Calculations on AgZnGaS3 (C2221) with DFT (r2SCAN) yield a net moment per formula unit of 0.00 μB.
With HSEsol, we obtain for monoclinic Sr₅O₂(AsO₄)₂ (P2₁) a magnetic moment of 0.00 μB/formula unit.
With DFT (r2SCAN), we obtain for cubic Lu₄FeC₃ (Pm3̄m) a magnetic moment of 2.84 μB per formula unit.
Calculations on rhombohedral Fe₃Pb₂ (R3̄m) with DFT (PBEsol) yield a total magnetization of 6.43 μB per formula unit.